First-principles data

Zn<sub>7</sub>SSe<sub>6</sub> [Imm2, no. 44], neutral zinc vacancy (site 4 of 4), 28 atoms/cell | r2SCAN meta-GGA | average outward displacement of the defect's nearest neighbors: -0.108 Å | max. displacement of host atoms: 0.170 Å
MnPt<sub>3</sub> intermetallic [I4/mmm, no. 139] | r2SCAN meta-GGA | ⟨ε<sub>2</sub>^inter⟩ (800–2500 nm): 53
AlAs (aluminium arsenide), native arsenic interstitial | HSE06 hybrid DFT (remark: further charges may be stable) | transition level ε(3+/+) measured from the VBM: 0.14 eV | transition level ε(3+/+) measured down from the CBM: 1.96 eV | transition level ε(+/-) measured from the VBM: 1.11 eV | transition level ε(+/-) measured down from the CBM: 0.98 eV
amorphous Fe73Ni14P13 | r2SCAN meta-GGA (remark: a learned potential made the glass; this method failed its lab check) | lattice thermal conductivity at 300 K: 0.91 W/m-K
cesium silver selenide CsAg<sub>3</sub>Se<sub>2</sub> [C2/m, no. 12], hole-type charge carriers | HSE06 with spin–orbit coupling | maximum power factor divided by relaxation time at 300 K: 9.8 ×10¹⁰ W/(m K² s) | maximum power factor divided by relaxation time at 600 K: 18 ×10¹⁰ W/(m K² s)
KICl<sub>4</sub> (potassium tetrachloroiodate(III)) [I4/mcm, no. 140] | r2SCAN+rVV10 | effective mass of electrons: 1.10 m₀
gadolinium phosphide GdP<sub>5</sub> [P2<sub>1</sub>/m, no. 11] | r2SCAN meta-GGA | largest magnetic moment from the spin density integrated over an atomic sphere: 7.04 μ_B
P6<sub>3</sub>/mmc Ti<sub>3</sub>Al(0001)/Pnna SnWO<sub>4</sub>(010) stack | r2SCAN+rVV10 (remark: this method failed a lab check: work of separation) | work of separation (WoS): 1.74 J/m^2
ordered Mg<sub>0.25</sub>Cd<sub>0.25</sub>Hg<sub>0.5</sub>S [I-42m, no. 121] | HSE06 hybrid DFT | theoretical electronic band gap: 1.72 eV
Hf<sub>2</sub>Cu<sub>2</sub>Sn intermetallic [P4/mbm, no. 127] | r2SCAN meta-GGA | reflectance at 450 nm: 49 % | reflectance at 550 nm: 50 % | reflectance at 633 nm: 54 % | reflectance at 650 nm: 54 %
Hg<sub>x</sub>Zn<sub>1−x</sub>Te (x = 0.114) [F-43m, no. 216], random mixed crystal | HSE06 hybrid DFT | theoretical E<sub>gap</sub> with SO coupling: 1.70 eV | theoretical bandgap bowing coefficient b: 0.78 eV
Ga<sub>2</sub>SiSe [I-42d, no. 122] | r2SCAN with spin–orbit coupling | intrinsic S at T = 600 K (DOS scattering model): -779 uV/K | intrinsic S at T = 900 K (DOS scattering model): -520 uV/K